La2CoPtO6 (No. 148) | r²SCAN+U | second-order elastic constant C11 260 GPa | second-order elastic constant C12 158 GPa | second-order elastic constant C13 120 GPa | second-order elastic constant C33 234 GPa | second-order elastic constant C44 62.7 GPa | second-order elastic constant C14 -3.4 GPa
Mn15Co4Ga (No. 123) | r2SCAN meta-GGA | second-order elastic constant C11 205 GPa | second-order elastic constant C12 10.7 GPa | second-order elastic constant C13 90.3 GPa | second-order elastic constant C33 117 GPa | second-order elastic constant C44 111 GPa | second-order elastic constant C66 50.4 GPa
Hf5Zn3 (P4/mmm) | r2SCAN meta-GGA | second-order elastic constant C11 184 GPa | second-order elastic constant C12 71.3 GPa | second-order elastic constant C13 104 GPa | second-order elastic constant C33 149 GPa | second-order elastic constant C44 102 GPa | second-order elastic constant C66 54.9 GPa
CuCoO3 (No. 148) | r²SCAN+U | second-order elastic constant C15 1.3 GPa